- cadmium telluromolybdate in P-42₁m: r2SCAN+rVV10 conventional cell volume (18 atoms) 248.9 Å³
- SeOCl2 in P21/m: rev-vdW-DF2 (remark: doubtful: two programs disagree under rev-vdW-DF2) unit cell volume 191.6 Å³, number of atoms in the cell 8
- PtGeIrAsS₂ in Pc: r2SCAN+rVV10 conventional cell volume 198.8 Å³, number of atoms in the cell 12
- RbKHgSb in F-43m: PET-OMAD-S (machine-learned potential) conventional cell volume (16 atoms) 512.4 Å³
- downeyite (selenium dioxide): r2SCAN+D3(BJ) unit cell volume (Z = 8) 351.9 Å³
- CrAl₃ in I4/mmm: DFT (PBEsol) cell volume 113.1 Å³, number of atoms in the cell 8, volume per atom 14.13 Å³
- I in P41212: DFT (PBE) unit cell volume (8 atoms) 385.0 Å³, volume per atom 48.13 Å³
- IrRhNiAl₃ in P3m1: DFT-LDA unit cell volume (6 atoms) 75.78 Å³
- Ba7Bi2V6O25 in P1: r2SCAN meta-GGA unit cell volume 614.8 Å³, number of formula units Z 1
- MgPt₆Sn in P4/mmm: MS2 unit cell volume (Z = 1) 122.7 Å³, volume per atom 15.33 Å³
- LaFeSi₂ in P2₁/m: SevenNet-0 (machine-learned potential) cell volume (Z = 2) 143.2 Å³, volume per atom 17.90 Å³
- CsCl-type barium telluride: DFT (PBEsol) unit cell volume 72.68 Å³, number of atoms in the cell 2
- graphite (carbon) in P6₃/mmc: SCAN cell volume V 36.24 Å³, number of atoms in the cell 4
- Au₃Al₃SeS₅ in Cm: PBEsol+D3(BJ) cell volume (Z = 2) 456.0 Å³
- calcium orthostannate in Pbam: r2SCAN meta-GGA cell volume 182.3 Å³, number of atoms in the cell 14
- Ga₆Se₃S₂ in C2/m: MACE-MPA-0 (machine-learned potential) unit cell volume 466.0 Å³, number of atoms in the cell 22, volume per atom 21.18 Å³
- LuCuAl in P6₃/mmc: r2SCAN meta-GGA volume of the unit cell 110.0 Å³, number of formula units Z 2
- cadmium aluminum selenide in Fd-3m: PET-OMat-S (machine-learned potential) cell volume V (Z = 8) 1319 Å³, volume per atom 23.56 Å³
- ordered In₀.₅Ga₀.₅N in P3m1: MACE-MPA-0 (machine-learned potential) unit-cell volume 55.32 Å³, number of atoms in the cell 4, volume per atom 13.83 Å³
- TaAu₂ in Cmmm: DFT (PBEsol) cell volume 205.9 Å³, number of atoms in the cell 12
- Cd₂SiGeP₃Sb in P1: r2SCAN meta-GGA volume of the conventional unit cell (8 atoms) 191.0 Å³
- w-boron nitride: MACE-MPA-0 (machine-learned potential) unit cell volume 23.41 Å³, number of atoms in the cell 4, volume per atom 5.852 Å³
- LiBi₄Sb₄InTe₁₄ in P2/m: DFT-LDA unit-cell volume 739.4 Å³, number of formula units Z 1
- CuMn₂V₃(PO₄)₆ in P1: r2SCAN+U unit-cell volume 434.5 Å³, number of formula units Z 1, volume per atom 12.07 Å³
- TaHf2NbGe4 in Pmmm: PBE+D3(BJ) cell volume V 138.6 Å³, number of formula units Z 1, volume per atom 17.33 Å³
- Rh₃InPbS₂ in R-3m: r2SCAN meta-GGA unit cell volume (hexagonal axes) 386.4 Å³, number of atoms in the cell 21, volume per atom 18.40 Å³
- ZrNiCuIn in F-43m: rSCAN unit cell volume 252.0 Å³, number of formula units Z 4
- CuPt-ordered GaP₀.₅As₀.₅: DFT-LDA conventional cell volume (hexagonal axes) 254.0 Å³, number of atoms in the cell 12
- HfTiNi2Cu2In2 in I-4: BEEF-vdW volume of the conventional unit cell 523.0 Å³, number of formula units Z 4
- TlCu₃In₆SiTe₁₃ in P1: r2SCAN+rVV10 unit cell volume 789.8 Å³, number of formula units Z 1, volume per atom 32.91 Å³
- YGa₃O₆ in R3: SevenNet-0 (machine-learned potential) volume of the conventional unit cell (hexagonal axes, 30 atoms) 333.2 Å³
- SbB3P3As in Cm: GFN1-xTB (tight binding) unit cell volume 248.2 Å³, number of formula units Z 2, volume per atom 15.51 Å³